First-principles data

## ZnPd3 (I4/mmm)
PBEsol+DMFT results
Sommerfeld coefficient γ: 2.556 mJ/(mol K²)

## Eu<sub>2</sub>Si (No. 62)
r2SCAN results
ΔE<sub>hull</sub>: 0.0 meV atom⁻¹
cohesive energy (E<sub>coh</sub>): 3.54 eV per atom
Fermi-level density of states: 0.26 per eV per atom
band-structure Sommerfeld coefficient γ<sub>band</sub>: 1.86 mJ/(mol K²)
D<sub>calc</sub>: 6.29 g cm⁻³